First-principles data

DFT (r2SCAN) predicts that Li2Ca6Sc4O11 [P-3m1] has a minimum plasma energy over polarizations of 0.09 eV, an ω$_p$,mid/ω$_p$,max (principal values) of 1, a solar absorptance of a flat surface of 85 %, a visible light transmittance of a film 200 nm thick of 15 %, a plasmonic quality factor −ε$_1$/ε$_2$ at 555 nm of 0.00 and a 555 nm reflectivity of 12 %.